Computed values

ScCo2 intermetallic [Fd-3m]; AM05; unit cell volume (Z = 8): 305.5 Å³
SrCa2Zn2 intermetallic [I4/mmm]; PBEsol; unit cell volume: 304.5 Å³; number of atoms in the cell: 10; volume per atom: 30.45 Å³
TaNb3O8 (tantalum niobium oxide) [Immm]; r2SCAN; unit cell volume: 283.8 Å³; number of formula units Z: 2; volume per atom: 11.83 Å³
MgZnSbI [P3m1]; PBEsol; volume of the unit cell: 136.0 Å³; number of formula units Z: 1
zhangpeishanite (barium fluorochloride); PBE; unit cell volume: 143.9 Å³; number of atoms in the cell: 6
Zn4S3Te [P3m1]; Stillinger-Weber (force field); unit cell volume: 177.6 Å³; number of atoms in the cell: 8
Zr4PdPt3Ge4 [P-43m]; HSE06; unit cell volume: 231.8 Å³; number of atoms in the cell: 12; volume per atom: 19.32 Å³
CsLuSe2 (cesium lutetium selenide) [P6_3/mmc]; PBEsol; unit cell volume: 239.4 Å³; number of formula units Z: 2